First-principles data

1. Co2NiAl5 (I4mm), -2.4% uniaxial strain along [100]: PBEsol V/N 12.4 Å3/atom
2. BaSr5In6 (Cmmm): r²SCAN closest Sr–In contact distance 3.44 Å, closest Ba–In contact distance 3.62 Å
3. Fr2FeS2 (Ibam): r2SCAN+rVV10 unsigned on-site spin magnetic moment (Fe, w/ SOC) 3.33 Bohr magnetons, spin contribution to the total magnetic moment with SOC 4.00 μB per formula unit
4. PdHfGe (P2$_1$/m, #11): r²SCAN stiffness matrix element C$_{46}$ 1.9 GPa
5. (001)-oriented Ba$_2$SiS$_4$ surface (Pnma, #62): band alignment in G0W0 (on r2SCAN's bands) ionisation energy of the most stable surface (G₀W₀) 5.85 eV, surface G0W0 electron affinity 0.97 eV
6. Zn$_2$BaSi (R3m, #160): MACE-MPA-0 (machine-learned potential) V/N 24.5 Å3/atom
7. V6O13 (Fmmm): r2SCAN+U formation energy per atom -2.39 eV/atom [experiment: V6O13 (C2/m): formation enthalpy = -1062 kcal/mol, or -2.424 eV/atom (298 K)]
8. GaZnON (Pca2$_1$, #29), substitutional nickel on the zinc site (Ni$_\text{Zn}$), in equilibrium with the phases into which the crystal would decompose: r2SCAN with HSE06 band edges (remark: further charges may be stable) E$_f$(q = +1, E$_F$ = E$_{VBM}$) 1.81 eV, E$_f$(q = 0, E$_F$ = E$_{VBM}$) 2.80 eV, E$_f$(q = -1, E$_F$ = E$_{VBM}$) 5.99 eV
9. Ra2LaAsO6 (Fm-3m): PBEsol formation energy per atom -2.56 eV/atom
10. (100)-oriented MoTa$_7$ surface (I4/mmm, #139), 4.6 Å film: HSE06 mean density of states in a window of roughly ±0.2 eV centred on E$_F$ 1.024 states/eV per atom
11. ZnRuNiNb (I$\bar{4}$m2, #119): r²SCAN magnitude of C$_Q$(Ni) 0.991 MHz, highest NQR transition frequency for Ni 0.496 MHz, V$_{zz}$ at the Ru nucleus 1.57 ×10²¹ V/m², EFG asymmetry parameter η at the Ru site 0.00, magnitude of C$_Q$(Ru) 17.4 MHz, highest NQR transition frequency for Ru 5.23 MHz
12. AlNbC (P4/nmm, #129): PET-OMAD-S (machine-learned potential) formation energy per atom -0.33 eV/atom
13. NbSiO$_4$ (Pmmn, #59): r²SCAN rigidity modulus 75 GPa, Young's modulus of elasticity 189 GPa
14. AlCrIr$_2$ (I4/mmm, #139): r²SCAN bulk modulus 251 GPa
15. Ca2AgGa6Sn (C222), Sr substituting for Ca, 1 in 6: r²SCAN substitution energy -0.26 eV
16. (100)-oriented zircon-type ThSiO$_4$ surface: r²SCAN surface IP 7.13 eV
17. Ni$_4$YSi (Cmmm, #65): r²SCAN room-temperature resistivity 15.0 μΩ-cm
18. La6GeSi2 (Immm): r²SCAN occupation n_5d per La atom 2.2, centre of gravity of the occupied La 5d states with respect to the Fermi energy -1.43 eV, occupation n_4f per La atom 0.1, centre of gravity of the occupied La 4f states with respect to the Fermi energy -1.18 eV, occupation n_4s per Ge atom 1.4, centre of gravity of the occupied Ge 4s states with respect to the Fermi energy -7.92 eV
19. In$_3$NaP$_2$Te$_2$ (P$\bar{4}$m2, #115): SevenNet-l3i5 (machine-learned potential) V/N 32.4 Å3/atom
20. Cr$_2$Sc$_4$Si$_3$C$_3$ (C2/c, #15): r²SCAN computed band gap 0.00 eV
21. hexagonal rhenium(10$\bar{1}$0)/trigonal samarium oxysulfide (01$\bar{1}$1) interface: r2SCAN+rVV10 (remark: this method failed a lab check: work of separation) work of separation (WoS) 1.47 J m⁻²
22. HgAg$_2$GeS$_4$ (Pc, #7): HSE06 + spin-orbit coupling S$_{undoped}$(900 K) with DOS scattering -850 uV/K
23. Mg$_{70}$Ag$_{15}$Cu$_{15}$ glass: r²SCAN (remark: a learned potential made the glass; not converged) Seebeck coefficient at 300 K -5.3 uV/K
24. stenonite (Sr$_2$AlCO$_3$F$_5$): r²SCAN effective mass of electrons at an angle of 6° to the crystallographic a axis 1.6 m_0, effective mass of electrons at an angle of 6° to the normal of the ab plane 2.2 m_0, electron mass parallel to the b-axis 3.2 m_0
25. ZnPd$_3$Sr$_2$Sb$_4$ (P$\bar{4}$m2, #115): r²SCAN computed band gap 0.00 eV
26. Tl2HfO3 (P21/m): r2SCAN+rVV10 shifted to the HSE06 gap refractive index along the a axis at 589 nm 2.43, RI (λ = 589 nm, ⊥ ab plane) 2.95, refractive index for 589 nm light polarised parallel to the b-axis 3.35
27. MoNb$_4$S$_{10}$ (R3m, #160): r2SCAN+rVV10 stiffness matrix element C$_{11}$ 190 GPa, stiffness matrix element C$_{12}$ 71.1 GPa, stiffness matrix element C$_{13}$ 9.9 GPa, stiffness matrix element C$_{33}$ 48.3 GPa, stiffness matrix element C$_{44}$ 11.8 GPa, stiffness matrix element C$_{14}$ -2.6 GPa
28. Ga$_2$Ag$_4$Y$_3$ (C2/m, #12): r²SCAN ε″ (interband, 0.5 eV) 70, ε″ (interband, 0.75 eV) 52, ε″ (interband, 1 eV) 40, ε″ (interband, 1.25 eV) 26, ε″ (interband, 1.5 eV) 19, ε″ (interband, 2 eV) 11
29. CrBa$_2$N$_3$ (P$\bar{1}$, #2), neutral vacant nitrogen site (Vac$_\text{N}$), site 2i at 0.4 0.85 0.89, N-rich: r²SCAN defect formation energy (no ionic relaxation) 3.18 eV, change in net magnetisation 1 Bohr magnetons
30. HgRb$_4$Cl$_6$ (R$\bar{3}$c, #167): r2SCAN+rVV10 computed band gap 3.18 eV
31. amorphous SiO$_2$-CaO (molar ratio 53:47): r2SCAN+rVV10 (remark: a learned potential made the glass) Cahill-Pohl minimum thermal conductivity at 300 K 1.0 W/(m K), Cahill–Pohl κ$_{min}$ in the high-temperature limit 1.2 W/(m K), longitudinal sound velocity v$_l$ 5.82 km s⁻¹, transverse sound velocity 3.12 km s⁻¹
32. amorphous La$_{0.9}$Zr$_{0.1}$O$_{0.79}$N$_{0.51}$: r2SCAN+rVV10 (remark: a learned potential made the glass) mass density 6.019 g cm⁻³, Young's modulus of elasticity 69.5 GPa, average cation CN 5.49, average nearest-neighbor bond length 2.431 Å, per-atom formation energy -2.71 eV/atom